InCuSb2S5 [Cmc21, orthorhombic]
functional: r2SCAN
Sb 5s-band center vs. VBM (occupied states): -8.78 eV
n(Sb 5p) per atom summed over filled states: 2.3
n(S 3p) per atom summed over filled states: 4.6
S 3p-band center vs. VBM (occupied states): -3.40 eV

Tl2Ag2SnTe4 [Fmm2]
functional: r2SCAN+rVV10
Sn 5s-band center vs. VBM (occupied states): -8.05 eV
n(Sn 5p) per atom summed over filled states: 2.3
n(Te 5s) per atom summed over filled states: 1.8
Te 5s-band center vs. VBM (occupied states): -10.97 eV
n(Te 5p) per atom summed over filled states: 4.4
Te 5p-band center vs. VBM (occupied states): -2.32 eV

DyNd2Tl3S6 [C2/m, monoclinic]
functional: r2SCAN+rVV10
S 3p-band center vs. VBM (occupied states): -2.48 eV

SnAu2S3 [Cmc21, orthorhombic]
functional: r2SCAN+rVV10
S 3p-band center vs. VBM (occupied states): -3.33 eV

LiBaCeTe3 [Cmcm]
functional: r2SCAN+rVV10
Te 5s-band center vs. VBM (occupied states): -10.57 eV
n(Te 5p) per atom summed over filled states: 4.9
Te 5p-band center vs. VBM (occupied states): -2.20 eV

Cs3KNp2Se6 [C2/m]
functional: r2SCAN+rVV10
Np 5f-band center vs. VBM (occupied states): -0.87 eV
n(Se 4p) per atom summed over filled states: 4.8
Se 4p-band center vs. VBM (occupied states): -1.53 eV

TiTeSe4 [P2/m, monoclinic]
functional: r2SCAN+rVV10
Se 4p-band center vs. VBM (occupied states): -3.00 eV

UMgBa3S6 [R-3c, rhombohedral]
functional: r2SCAN+rVV10
S 3p-band center vs. VBM (occupied states): -2.75 eV